Computed values

formula & symmetry & case & method & remark & result & measured \\
\hline
SrCF & C2/m, #12 & substitutional S on the F site & r2SCAN with HSE06 band edges & - & E(3+/1+) - E_VBM 0.60 eV; E_CBM - E(3+/1+) 4.42 eV; E(1+/1−) - E_VBM 2.84 eV; E_CBM - E(1+/1−) 2.17 eV & - \\
In₆WO₁₂ & R3̄, #148 & antisite W on the In sublattice & r2SCAN with HSE06 band edges & further charges may be stable & E(3+/2+) - E_VBM 2.88 eV & - \\
WSb₂O₆ & P1̄, #2 & vacant Sb site, Wyck. 2i, x/a = 0.42, y/b = 0.37, z/c = 0.33 & HSE06 & - & E(1+/1−) - E_VBM 1.04 eV; E_CBM - E(1+/1−) 1.40 eV; E(1−/3−) - E_VBM 1.31 eV; E_CBM - E(1−/3−) 1.13 eV & - \\
Pb₂ZrTiO₆ & R3m, #160 & interstitial Fe atom & r2SCAN with HSE06 band edges & further charges may be stable & E(4+/3+) - E_VBM 1.29 eV; E_CBM - E(4+/3+) 2.59 eV; E(3+/2+) - E_VBM 2.05 eV; E_CBM - E(3+/2+) 1.83 eV; E(2+/1+) - E_VBM 2.70 eV; E_CBM - E(2+/1+) 1.18 eV & - \\
Mg2GeSiN4 & Pmn21 & Si vacancy & r2SCAN with HSE06 band edges & further charges may be stable & E(3−/4−) - E_VBM 3.75 eV; E_CBM - E(3−/4−) 0.22 eV & - \\
SrAg₂SiS₄ & I222, #23 & vacant Sr site & r2SCAN with HSE06 band edges & - & E(0/1−) - E_VBM 0.04 eV; E_CBM - E(0/1−) 1.67 eV; E(1−/2−) - E_VBM 0.16 eV; E_CBM - E(1−/2−) 1.55 eV & - \\
C₂₀H₁₄O₂ & P1̄, #2 & vacant C site, Wyck. 2i, x/a = 0.25, y/b = 0.27, z/c = 0.47 & DD-RSH-CAM & - & E(1+/0) - E_VBM 0.66 eV; E_CBM - E(1+/0) 4.29 eV & - \\
hexagonal La2O3 & P-3m1 & Ge on La's site next to N on O's site & r²SCAN & Ge_La–N_O(+6) may not be converged; Ge_La–N_O(+5) may not be converged & E(6+/5+) - E_VBM 0.38 eV & - \\
zincblende SiGe & F4̄3m, #216 & complex formed by substitutional As on the Si site and substitutional As on the Si site, ordered arrangement of the alloy atoms & r²SCAN & As_Si–As_Si(+2) can rearrange into a lower defect; As_Si–As_Si can rearrange into a lower defect & E(2+/1+) - E_VBM 0.61 eV & - \\
Na₆CdCl₈ & Fm3̄m, #225 & antisite Na on the Cd sublattice & HSE06 & further charges may be stable & E(0/1−) - E_VBM 0.63 eV; E_CBM - E(0/1−) 4.97 eV & - \\
Ca(SCN)₂ & C2/c, #15 & substitutional Cl on the S site & r2SCAN with HSE06 band edges & - & E(1+/1−) - E_VBM 1.49 eV; E_CBM - E(1+/1−) 3.11 eV & - \\
HfSiO4 & I41/amd & F on O's site next to N on O's site & r²SCAN & F_O–N_O(+5) may not be converged; the host may rearrange around F_O–N_O(+5) & E(5+/3+) - E_VBM -0.45 eV & - \\
CsNb4Br11 & Pmma & O on Br's site, site 4j at 0.09 0.5 0.22 & r2SCAN+rVV10 with HSE06 band edges & - & E(1+/0) - E_VBM 0.10 eV; E_CBM - E(1+/0) 0.99 eV & - \\
amorphous ZrSiO4 & - & Ta on Zr's site, mean over sites & HSE06 & this method failed its lab check; a learned potential made the glass & E(1+/0) - E_VBM 4.47 eV; E_CBM - E(1+/0) 1.10 eV; E(0/1−) - E_VBM 5.00 eV; E_CBM - E(0/1−) 0.57 eV & - \\
Al2SiTe & I-42d & F on Te's site & r2SCAN+rVV10 with HSE06 band edges & further charges may be stable & E(1+/1−) - E_VBM 1.01 eV; E_CBM - E(1+/1−) 0.57 eV & - \\
Mg3Al14O24 & Cm & Si on Al's site, site 2a at 0.67 0 0.67 & DD-RSH-CAM & - & E(1+/1−) - E_VBM 7.01 eV; E_CBM - E(1+/1−) 1.57 eV & - \\
high-temperature LaBO₃ & - & vacant La site & HSE06 & - & E(1−/3−) - E_VBM 1.54 eV; E_CBM - E(1−/3−) 4.72 eV & - \\
rock-salt BaO & Fm-3m & Y on Ba's site & HSE06 & - & E(1+/0) - E_VBM 3.32 eV; E_CBM - E(1+/0) 0.00 eV & - \\
CaCrO4 & I41/amd & Cl on O's site & HSE06 & - & E(1+/0) - E_VBM 1.93 eV; E_CBM - E(1+/0) 1.76 eV & - \\
alpha-quartz SiO₂ & - & complex formed by substitutional P on the Si site and substitutional C on the O site & HSE06 & C_O–P_Si(-1) is lower with its parts further apart; C_O–P_Si(-3) has rearranged away from the named sites; the host may rearrange around C_O–P_Si(-3); C_O–P_Si(-3) may not be converged; at or just beyond a band edge in HSE06 & E(1−/3−) - E_VBM 7.87 eV & - \\
thortveitite-type Sc₂Si₂O₇ & - & interstitial H atom & DD-RSH-CAM & - & E(1+/1−) - E_VBM 6.06 eV; E_CBM - E(1+/1−) 2.64 eV & - \\
SrCu2O2 & I41/amd & La on Sr's site & HSE06 & further charges may be stable & E(1+/1−) - E_VBM 3.16 eV; E_CBM - E(1+/1−) 0.03 eV & - \\
Mg₅CdO₆ & C2/m, #12 & substitutional Co on the Mg site, 2a position with (x, y, z) = (0, 0, 0) & HSE06 & - & E(2+/1+) - E_VBM 0.15 eV; E_CBM - E(2+/1+) 4.40 eV; E(1+/0) - E_VBM 1.12 eV; E_CBM - E(1+/0) 3.43 eV; E(0/1−) - E_VBM 4.44 eV; E_CBM - E(0/1−) 0.11 eV & - \\
Rh2O3(II)-type Al₂O₃ & - & substitutional Mg on the Al site & DD-RSH-CAM & further charges may be stable & E(1+/0) - E_VBM 1.79 eV; E_CBM - E(1+/0) 7.54 eV; E(0/1−) - E_VBM 2.24 eV; E_CBM - E(0/1−) 7.09 eV & Al2O3 (phase not stated): defect level above the valence band 0.7 eV (for Mg, acceptor on Al site, hole release energy), defect level above the valence band 0.7 eV (for Mg, acceptor, Al site, hole emission energy, thermal annealing kinetics) \\
MgCd₃Te₄ & I4̄2m, #121 & vacant Te site & DD-RSH-CAM & - & E(2+/0) - E_VBM 1.31 eV; E_CBM - E(2+/0) 1.17 eV & - \\
InSb₂S₄Cl & C2/m, #12 & interstitial H atom & HSE06 & further charges may be stable & E(1+/1−) - E_VBM 1.60 eV; E_CBM - E(1+/1−) 0.60 eV & - \\
Cu₂ZnIn₂S₅ & Cm, #8 & substitutional F on the S site, 2a position with (x, y, z) = (0.5, 0, 0.77) & HSE06 & - & E(1+/0) - E_VBM 1.14 eV; E_CBM - E(1+/0) 0.02 eV & - \\
M-YTaO₄ & C2/c, #15 & interstitial H atom & HSE06 & - & E(1+/1−) - E_VBM 4.15 eV; E_CBM - E(1+/1−) 1.56 eV & - \\
La₃SbS₆ & Cmc2₁, #36 & substitutional Sn on the Sb site & r2SCAN+rVV10 with HSE06 band edges & - & E(0/1−) - E_VBM 1.01 eV; E_CBM - E(0/1−) 0.97 eV & - \\
InGaZnO₄ & P2/m, #10 & complex formed by antisite Zn on the Ga sublattice and substitutional Mg on the Zn site, ordered arrangement of the alloy atoms & HSE06 & - & E(0/1−) - E_VBM 0.61 eV; E_CBM - E(0/1−) 2.37 eV & - \\
CaGa₂Se₄ & I422, #97 & Se interstitial & HSE06 & - & E(2+/1+) - E_VBM 1.34 eV; E_CBM - E(2+/1+) 1.29 eV; E(1+/0) - E_VBM 1.99 eV; E_CBM - E(1+/0) 0.64 eV; E(0/1−) - E_VBM 2.32 eV; E_CBM - E(0/1−) 0.31 eV & - \\
triclinic Mg₂B₂O₅ & - & substitutional Li on the Mg site, Wyck. 2i, x/a = 0.27, y/b = 0.63, z/c = 0.9 & r2SCAN with HSE06 band edges & further charges may be stable & E(0/1−) - E_VBM 1.90 eV; E_CBM - E(0/1−) 5.28 eV & - \\